Computed values

1. KNa₂P in Fm-3m: PBEsol elastic stiffness constant C44 17.35 GPa, νH 0.250, longitudinal wave speed cL in a polycrystal 4.661 km/s, transverse acoustic velocity vT in polycrystalline form 2.691 km/s, ΘD (elastic) 313.1 K
2. SrBi₂Nb₂O₉ in Cmc2₁: r2SCAN Ps 54.5 μC/cm2, ferroelectric switching barrier (upper bound) 7.6 meV/atom, upper bound on the polar well depth 7.6 meV/atom, ideal polarisation reversal field (upper limit) 2.5 MV/cm, energy of the nonpolar reference structure relative to the polar phase 7.6 meV/atom
3. HfTi₂Cu₃ in P-3m1: r2SCAN+D3(BJ) D(E) averaged from about 0.2 eV below to about 0.2 eV above EF 0.600 states/eV per atom, degree of spin polarisation around EF 7.27 %, largest single-site spin moment (m_max) 0.889 μ_B
4. SrZnGa in C2/m: r2SCAN elastic stiffness constant C46 7.0 GPa
5. TiNbSbO6 in P-1: r2SCAN Pugh ratio (K/G) 1.82, longitudinal speed of sound 6.07 km/s, speed of sound (transverse waves) 3.42 km/s, average sound velocity 3.80 km/s, θD 490 K, κL,min 1.3 W/(m K)
6. Ca₂MgIr₂Al in Ibam: r2SCAN K0 71 GPa
7. ZrO₂-La₂O₃-HfO₂ glass (molar ratio 82.6:8.7:8.7): r2SCAN with HSE06's shift (remark: a learned potential made the glass) calculated Tauc band gap 5.145 eV, optical constant n at 633 nm 2.163
8. IrCr₂PO₈ in Cmmm: r2SCAN (remark: doubtful) E_f -1.88 eV per atom